{"compound": "HgCd4Cl8", "space_group": "C2/m", "method": "r2SCAN+rVV10 shifted to the HSE06 gap", "refractive index at 589 nm (along c)": 1.97, "refractive index at 589 nm (perpendicular to the bc plane)": 1.99, "refractive index at 589 nm (along b)": 2.02}
{"compound": "RbBaPS4", "space_group": "Pnma", "method": "r2SCAN+rVV10 shifted to the HSE06 gap", "refractive index at 589 nm (along a)": 2.11, "refractive index at 589 nm (along b)": 2.14, "refractive index at 589 nm (along c)": 2.12}
{"compound": "SrAgBiTe3", "space_group": "P2_1/m", "method": "r2SCAN+rVV10 shifted to the HSE06 gap", "refractive index at 589 nm (at 11° from a)": 4.37, "refractive index at 589 nm (at 23° from c)": 4.46, "refractive index at 589 nm (along b)": 4.93}
{"compound": "C11H17N5O5", "space_group": "C2", "method": "r2SCAN+rVV10 shifted to the HSE06 gap", "refractive index at 589 nm (along b)": 1.55, "refractive index at 589 nm (along c)": 1.80, "refractive index at 589 nm (perpendicular to the bc plane)": 1.89}
{"compound": "MgZnF4", "space_group": "C2/m", "expt.": "MgZnF4 (phase not stated): refractive index 1.4 (single crystal, at 589 nm, in the basal plane), refractive index 1.41 (single crystal, at 589 nm, along c)", "method": "r2SCAN+rVV10 shifted to the HSE06 gap", "refractive index at 589 nm (perpendicular to the bc plane)": 1.40, "refractive index at 589 nm (along b)": 1.44, "refractive index at 589 nm (along c)": 1.44}
{"compound": "Re3S4Br", "space_group": "P21/c", "method": "r2SCAN shifted to the HSE06 gap", "refractive index at 589 nm (along b)": 3.07, "refractive index at 589 nm (nearly perpendicular to the ab plane)": 3.08, "refractive index at 589 nm (at 5° from a)": 3.30}
{"compound": "CsK(NO3)2", "space_group": "C2/c", "method": "r2SCAN shifted to the HSE06 gap", "refractive index at 589 nm (at 30° from c)": 1.39, "refractive index at 589 nm (along b)": 1.59, "refractive index at 589 nm (at 50° from a)": 1.61}
{"compound": "Na4La3CeS8", "space_group": "R-3m", "method": "r2SCAN+rVV10 shifted to the HSE06 gap", "refractive index at 589 nm (across c)": 2.16, "refractive index at 589 nm (along c)": 2.05}